With DFT-r2SCAN, we obtain for monoclinic NbLiSe3 in #9 an energy separation ΔE to the next valence band of 0.37 eV.
Calculations on C10H10Cl2N2OS in P-1 with r2SCAN+rVV10 yield an energy separation ΔE to the next valence band of 0.00 eV.
With r2SCAN+rVV10, we obtain for tetragonal Cd4MgTe5 in #119 an energy separation ΔE to the next valence band of 0.00 eV.
Calculations on C20H14CdN16S2 in P-1 with r2SCAN+rVV10 yield an energy separation ΔE to the next valence band of 0.00 eV.
Calculations on C4H9NO2 in C2/c with r2SCAN+rVV10 yield an energy separation ΔE to the next valence band of 0.06 eV.
With DFT-r2SCAN, we obtain for monoclinic TaInBaO5 in #15 an energy separation ΔE to the next valence band of 0.18 eV.
Calculations on rhombohedral K3SbSe4 in #161 with r2SCAN+rVV10 yield an energy separation ΔE to the next valence band of 0.00 eV.
With r2SCAN+rVV10, we obtain for rhombohedral Bi2Ca3 in #167 an energy separation ΔE to the next valence band of 0.18 eV.
With DFT-r2SCAN, we obtain for Ag6SbAsS6 in R3 an energy separation ΔE to the next valence band of 1.10 eV.
With r2SCAN+rVV10, we obtain for Sr4AsNTe in Cmcm an energy separation ΔE to the next valence band of 0.00 eV.
With DFT-r2SCAN, we obtain for rhombohedral PbSr4O6 in #167 an energy separation ΔE to the next valence band of 0.00 eV.
With r2SCAN+rVV10, we obtain for monoclinic Sn2MgSe4 in #12 an energy separation ΔE to the next valence band of 0.58 eV.
With DFT-r2SCAN, we obtain for trigonal NbTaMgBa3O9 in #156 an energy separation ΔE to the next valence band of 0.00 eV.
Calculations on triclinic C6H7NO6S2 in #2 with r2SCAN+rVV10 yield an energy separation ΔE to the next valence band of 0.00 eV.
Calculations on monoclinic C6H16Cl2N2Pd in #9 with r2SCAN+rVV10 yield an energy separation ΔE to the next valence band of 0.00 eV.
With r2SCAN+rVV10, we obtain for C13H11NO5 in P-1 an energy separation ΔE to the next valence band of 0.24 eV.
With DFT-r2SCAN, we obtain for Na3HoTm2S6 in C2/m an energy separation ΔE to the next valence band of 0.00 eV.
With DFT-r2SCAN, we obtain for monoclinic Hf2ON2 in #5 an energy separation ΔE to the next valence band of 0.03 eV.
With DFT-r2SCAN, we obtain for monoclinic CdCu2GeSeS3 in #8 an energy separation ΔE to the next valence band of 0.00 eV.
With r2SCAN+rVV10, we obtain for C6H8N2O2S in P-1 an energy separation ΔE to the next valence band of 0.01 eV.
Calculations on Dion–Jacobson Nb3Sr2RbO10 with DFT-r2SCAN yield an energy separation ΔE to the next valence band of 0.00 eV.
With r2SCAN+rVV10, we obtain for triclinic C10H26IKN2O6 in #2 an energy separation ΔE to the next valence band of 0.00 eV.
Calculations on hexagonal Bi2KRb5 in #187 with r2SCAN+rVV10 yield an energy separation ΔE to the next valence band of 0.06 eV.
Calculations on Cu2MgO4 in Pbcm with DFT-r2SCAN yield an energy separation ΔE to the next valence band of 0.00 eV.